Computed values

RhMnMg₂As₂ (Ibam) | r2SCAN meta-GGA | absolute value of the nuclear quadrupole coupling constant of arsenic: 70.9 MHz | highest nuclear quadrupole resonance frequency of arsenic: 35.5 MHz
Zn₁₇MgLa (R3m) | r2SCAN meta-GGA | absolute value of the nuclear quadrupole coupling constant of magnesium: 2.34 MHz | highest nuclear quadrupole resonance frequency of magnesium: 0.701 MHz
ReThB₄ (Cmmm) | r2SCAN meta-GGA | absolute value of the nuclear quadrupole coupling constant of rhenium: 131 MHz | highest nuclear quadrupole resonance frequency of rhenium: 35.3 MHz
Na2BiSbSe4 (I-4m2) | r2SCAN+rVV10 | absolute value of the nuclear quadrupole coupling constant of antimony: 1.09 MHz | highest nuclear quadrupole resonance frequency of antimony: 0.327 MHz